Computed values

Formula, Space group, Case, Theory, Remark, Result, expt.
HfSi2O6, #15, -, r2SCAN, -, electronic part of the relative permittivity (εel) 2.93; ε_ionic 4.14; refractive index 1.71; linear birefringence 0.047; reflectance R (hν < Eg) 0.069; electronic polarizability αe 10.6 Å³ per formula unit, -
orthorhombic SrGe2, -, -, r2SCAN, -, stiffness coefficient c11 48.2 GPa; stiffness coefficient c12 24.8 GPa; stiffness coefficient c13 27.0 GPa; stiffness coefficient c22 72.0 GPa; stiffness coefficient c23 20.2 GPa; stiffness coefficient c33 65.9 GPa, -
Fe3C-type Pt3Si, -, n-type carriers, r²SCAN + SOC, "The undoped crystal's own electrons and holes change the coefficient by 10 μV/K or more up to 10²¹ per cm³ at 300 K, up to 10²¹ at 600 K and up to 10²¹ at 900 K, and the second set's often at heavier doping and lower temperature too. Those values, of which some even have their sign reversed, hang on the overlap, and on giving electrons and holes the same relaxation time", thermopower at 600 K for a doping level of 1e+18 cm⁻³ 6 μV/K; thermopower at 600 K for a doping level of 1e+19 cm⁻³ 5 μV/K; thermopower at 600 K for a doping level of 1e+20 cm⁻³ 4 μV/K; thermopower at 600 K for a doping level of 1e+21 cm⁻³ -13 μV/K, -
CsTlSnO3, C2/c, -, r²SCAN shifted to the HSE06 gap, -, absorption threshold for vertical transitions at α = 1 μm⁻¹ 3.40 eV; calculated optical absorption onset relative to Eg 0.26 eV; absorption threshold for vertical transitions at α = 10 μm⁻¹ 4.03 eV; absorption coefficient at 589 nm from direct transitions 0.00 per μm; ideal solar conversion efficiency of a 0.5 micron thick PV cell without phonon-assisted absorption 1.6 %, -
La2Zr2O7, #12, calculated at 600 K, r2SCAN, -, 50% quantile of the κL-weighted phonon frequency distribution for a 100 nm grain size 54 cm^-1; 90% quantile of the κL-weighted phonon frequency distribution for a 100 nm grain size 299 cm^-1, -
CsCO, #139, -, r2SCAN, -, principal component of the electric field gradient at the cesium site 4.10 ×10²¹ V/m²; asymmetry parameter of the electric field gradient at Cs 0.00; Cs NQCC (absolute value) 0.340 MHz; highest Cs NQR frequency 0.073 MHz; principal component of the electric field gradient at the carbon site 0.56 ×10²¹ V/m²; asymmetry parameter of the electric field gradient at C 0.00, -
CaAu3Sb2, #71, -, r2SCAN, -, imaginary part of the interband dielectric function at 3 eV 12; imaginary part of the interband dielectric function at 5 eV 6.0, -
non-crystalline Ga-In-O (cation ratio Ga:In = 66:34), -, -, r²SCAN+rVV10, a learned potential made the glass, average Born dynamical charge of gallium 2.95 e; average Born dynamical charge of indium 3.25 e; average Born dynamical charge of oxygen -2.04 e, -
K2InAsCl6, #146, -, r²SCAN + SOC, -, r2SCAN Eg w/ SOC 1.08 eV, -
BaPdO3, #185, -, r2SCAN, -, phonon free energy Fph(50 K) 60 meV atom⁻¹; phonon free energy Fph(100 K) 57 meV atom⁻¹; phonon free energy Fph(200 K) 45 meV atom⁻¹; phonon free energy Fph(298 K) 25 meV atom⁻¹; phonon free energy Fph(600 K) -72 meV atom⁻¹; phonon free energy Fph(1000 K) -258 meV atom⁻¹, -
chalcopyrite AgAlS2, #122, "Mo atom occupying an Ag lattice site (Mo_Ag), 1 out of 8", HSE06, -, calculated widest band gap in the vicinity of the Fermi level 1.008 eV; calculated occupied-unoccupied gap 1.008 eV; total spin magnetic moment of the cell 5 Bohr magnetons; highest spin magnetic moment among all atomic sites 3.365 Bohr magnetons, "undoped AgAlS2 (chalcopyrite, I-42d): band gap 3.13 eV"
La5Si3, #140, -, revPBE, -, ΔEf -0.59 eV/atom, -
PdAu3, #59, -, r2SCAN, -, average atomic basin volume of palladium from Bader analysis 15.3 Å3; average atomic basin volume of gold from Bader analysis 17.4 Å3, -
Ca3LaZn8, #156, -, r2SCAN, -, atomic volume 19.9 A^3/atom, -
HfGaAl2, #123, -, HSE06, -, second-order elastic constant C33 156.9 GPa; second-order elastic constant C44 54.19 GPa; polycrystalline Poisson's ratio ν (Hill average) 0.285; longitudinal sound speed in the polycrystalline material 4.854 km/s; vt (polycrystal) 2.660 km/s; elastic-constant Debye temperature TD 344.2 K, -
MgLa3N, #47, -1% biaxial strain parallel to (010), HSE06, -, atomic volume 28.0 A^3/atom, -